Computed values

r2SCAN+rVV10 with HSE06 band edges predicts that I vacancy in TaI2Cl2 in Immm (site 4j at 0.5 0 0.19, in equilibrium with the phases into which the crystal would decompose) (remark: further charges may be stable) has a defect formation energy E^f for a mid-gap Fermi level of 1.29 eV.